Crystal, Space group, Method, Result
nickel dioxide, P6_3mc, r²SCAN and r²SCAN+U and r²SCAN+U+rVV10, largest Pockels coefficient 0.34 pm/V; largest n3r 8.10 pm/V; largest n3r over the permittivity along the field 1.42 pm/V
CuMgAs, P4/nmm, r²SCAN, energy above hull 22 meV/atom; cohesive energy 3.25 eV/atom; density 5.50 g/cm³
Sr2CrSnO6, C2/m, r²SCAN+U shifted to the HSE06 gap, computed onset above band gap 0.32 eV; onset of direct absorption at 10 per μm 3.30 eV; direct absorption at 589 nm 0.027 per μm; efficiency of an ideal solar cell 0.5 μm thick by direct absorption 12.1 %
Zn3HoCa2(103) slab, P4/mmm, r²SCAN, surface energy 0.91 J/m²
Mn4Sb3, C2/m, r²SCAN, magnetisation 0.31 T; spin polarisation at Fermi level -16 %
Ir2Cr3N, P4_132, r²SCAN, computed band gap with spin-orbit coupling 0.00 eV
Sc4YLa3O12, Pm, r²SCAN, electron Frohlich coupling 3.36; electron polaron binding 245 meV; electron polaron mass 3.5 m_e; mean longitudinal polar phonon 70 meV
InSiS3, C2/m, r²SCAN with spin–orbit coupling, "undoped conductivity over relaxation time (best conducting, 900 K) 0.00035 ×10¹⁸ per Ω m s; undoped conductivity over relaxation time (second, 900 K) 8.2e-05 ×10¹⁸ per Ω m s; undoped conductivity over relaxation time (third, 900 K) 3.3e-05 ×10¹⁸ per Ω m s"